1. Cr3Ga [Pm-3n, #223], (111) slab, top layer half a layer of Cr, then Ga: r²SCAN tensile surface stress τ averaged over in-plane directions 0.8 N/m
2. As4Ca2Pd3Ti [P-4m2, #115]: r²SCAN with spin–orbit coupling magnetocrystalline anisotropy constant -0.018 MJ/m³, magneto-crystalline anisotropy energy E_MCA -0.022 meV per magnetic atom
3. Cu4Mg3Sc2 [P-3m1, #164]: r²SCAN unscreened Drude plasma energy 4.74 eV, lowest plasmon excitation energy 12.81 eV, plasmonic figure of merit −ε′/ε″ at 633 nm 0.76, percentage of solar radiation absorbed by an opaque slab 35 %, luminous transmittance of a 10 nm thick film 40 %, hyperbolic window width 0.00 eV
4. scheelite strontium tungstate, uniaxial strain ∥ [110]: -1.6%: r²SCAN V/N 14.6 Å³/atom
5. As4CdIn4S [R3m, #160], As antisite on the S site (As_S), at the allowed chemical potentials that minimize its formation energy: r²SCAN+rVV10 with HSE06 band edges defect formation energy at the valence band maximum (q = 0) 0.54 eV, defect formation energy at the valence band maximum (q = -1) 0.58 eV
6. tetragonal MgF2 (100)/tetragonal CaO2 (001) junction: r²SCAN+rVV10 with HSE06 band edges valence band lineup (MgF2 measured from CaO2) -3.42 eV, conduction band lineup (MgF2 measured from CaO2) 1.10 eV
7. CdCsF4Rb [I4mm, #107]: r²SCAN electron effective mass 0.51 mₑ
8. CdF12Na6 [R-3, #148]: r²SCAN V/N 14.0 Å³/atom